Calculated properties

Fe6B2P in Immm, no. 71 by r2SCAN meta-GGA → energy above hull 104 meV/atom, cohesive energy 5.03 eV/atom, states at Fermi level 0.53 per eV per atom, unenhanced Sommerfeld coefficient 11.34 mJ/(mol K²), density 7.25 g/cm³
(001) Nb4O5 surface in P42/nmc, no. 137, film thickness 7.2 Å by PBEsol+DMFT → electronic heat capacity coefficient γ 3.753 mJ/(mol K²)
Co2Cu3Al4 in Pmmm by PBEsol+DMFT → electronic heat capacity coefficient γ 89.676 mJ/(mol K²)
amorphous Cu75Zr25 alloy by r2SCAN meta-GGA (remark: a learned potential made the glass; some cells are partly ordered) → states at Fermi level 0.55 per eV per atom, bare Sommerfeld coefficient 1.6 ×10⁻⁴ k_B/K per atom
VS in Cmcm by r2SCAN meta-GGA → vibrational entropy (50 K) 2.0 J/(mol K), vibrational entropy (100 K) 10.6 J/(mol K), vibrational entropy (200 K) 31.8 J/(mol K), vibrational entropy (298 K) 48.4 J/(mol K), vibrational entropy (600 K) 81.0 J/(mol K), vibrational entropy (1000 K) 106.0 J/(mol K) [experiment: VS (phase not stated): standard entropy = 60.7 J/(mol K) (298 K)]
V4Ce3CaO16 in P-4m2, no. 115 by r2SCAN+U → energy above hull 0.0 meV/atom, states at Fermi level 0.56 per eV per atom, unenhanced Sommerfeld coefficient 31.4 mJ/(mol K²), density 4.47 g/cm³
rhombohedral BaTiO3 in R3m, at 5 GPa by GGA-PBEsol → entropy at 298.15 K 104.55 J/(mol K) [experiment: BaTiO3 (P4mm) at ambient pressure: standard entropy = 107.9 J/(mol K) (298 K)]
VCuK2S4 in Fddd, no. 70 by r2SCAN+rVV10 → vibrational entropy (50 K) 32.8 J/(mol K), vibrational entropy (100 K) 93.6 J/(mol K), vibrational entropy (200 K) 191.2 J/(mol K), vibrational entropy (298 K) 260.0 J/(mol K), vibrational entropy (600 K) 392.0 J/(mol K), vibrational entropy (1000 K) 492.0 J/(mol K)